Calculated properties

| Formula | Space group | System | Method | Result |
|---|---|---|---|---|
| rhombohedral K₃SbTe₃ | R3m | - | PBEsol | electron effective mass 0.55 electron masses |
| D019 Ni₃In | - | Fe replacing Ni, 1-in-18 replacement | SevenNet-l3i5 (machine-learned potential) | substitution energy 0.28 eV |